First-principles data

formula & space group & method & result \\
\hline
Ba6RhBi2 & P21/c & r2SCAN+rVV10 & electrons per atom (filled shells, Ba 5p) 6.0; band centre from the Fermi level (filled shells, Ba 5p) -14.43 eV; electrons per atom (filled shells, Rh 4d) 9.1; band centre from the Fermi level (filled shells, Rh 4d) -2.16 eV; electrons per atom (filled shells, Bi 6s) 1.9; band centre from the Fermi level (filled shells, Bi 6s) -10.44 eV \\
intermetallic ScPdSn4 & I4/mcm & r²SCAN & electrons per atom (filled shells, Sc 3d) 1.9; band centre from the Fermi level (filled shells, Sc 3d) -1.84 eV; electrons per atom (filled shells, Pd 4d) 9.3; band centre from the Fermi level (filled shells, Pd 4d) -3.62 eV; electrons per atom (filled shells, Sn 5s) 1.5; band centre from the Fermi level (filled shells, Sn 5s) -7.18 eV \\
PuNiC2 & Amm2 & r²SCAN & electrons per atom (filled shells, C 2p) 3.1; band centre from the Fermi level (filled shells, C 2p) -5.57 eV \\
ScOI (scandium oxyiodide) & C2/m & r2SCAN+rVV10 & electrons per atom (filled shells, Sc 3d) 1.3; band centre from the valence band top (filled shells, Sc 3d) -4.03 eV; electrons per atom (filled shells, O 2p) 4.9; band centre from the valence band top (filled shells, O 2p) -4.41 eV; electrons per atom (filled shells, I 5p) 5.3; band centre from the valence band top (filled shells, I 5p) -1.99 eV \\